First-principles data

1. BaO₈Te₃ (space group C2/c, No. 15), negative charge carriers (e⁻): r2SCAN + SOC Seebeck coefficient α for a doping density of 1e+18/cm³ at 900 K -714 uV/K, Seebeck coefficient α for a doping density of 1e+19/cm³ at 900 K -515 uV/K, Seebeck coefficient α for a doping density of 1e+20/cm³ at 900 K -319 uV/K, Seebeck coefficient α for a doping density of 1e+21/cm³ at 900 K -130 uV/K
2. BCuSSe (space group Cc, No. 9), hole-type charge carriers: r2SCAN + SOC Seebeck coefficient α for a doping density of 1e+18/cm³ at 900 K 668 uV/K, Seebeck coefficient α for a doping density of 1e+19/cm³ at 900 K 470 uV/K, Seebeck coefficient α for a doping density of 1e+20/cm³ at 900 K 284 uV/K, Seebeck coefficient α for a doping density of 1e+21/cm³ at 900 K 142 uV/K
3. C₂H₆Ag₂N₁₂ (space group C2/c, No. 15), negative charge carriers (e⁻): r2SCAN + SOC (remark: The undoped crystal's own electrons and holes change the coefficient by 10 μV/K or more up to 10¹⁹ per cm³ at 600 K and up to 10²⁰ at 900 K, and the second set's often at heavier doping and lower temperature too. Those values, of which some even have their sign reversed, hang on the gap, and on giving electrons and holes the same relaxation time. r2SCAN usually makes a gap too narrow. HSE06 gives these bands a gap of 1.70 eV; The electrons are so heavy that they may hop rather than move in bands, which the calculation assumes) Seebeck coefficient α for a doping density of 1e+18/cm³ at 900 K 423 uV/K, Seebeck coefficient α for a doping density of 1e+19/cm³ at 900 K 286 uV/K, Seebeck coefficient α for a doping density of 1e+20/cm³ at 900 K -319 uV/K, Seebeck coefficient α for a doping density of 1e+21/cm³ at 900 K -167 uV/K
4. SrLaAuTe2Se (space group Cmcm), electrons: r2SCAN + SOC (remark: The undoped crystal's own electrons and holes change the coefficient by 10 μV/K or more up to 10¹⁸ per cm³ at 900 K, and the second set's often at heavier doping and lower temperature too. Those values hang on the gap, and on giving electrons and holes the same relaxation time. r2SCAN usually makes a gap too narrow) Seebeck coefficient α for a doping density of 1e+18/cm³ at 900 K -609 uV/K, Seebeck coefficient α for a doping density of 1e+19/cm³ at 900 K -426 uV/K, Seebeck coefficient α for a doping density of 1e+20/cm³ at 900 K -237 uV/K, Seebeck coefficient α for a doping density of 1e+21/cm³ at 900 K -91 uV/K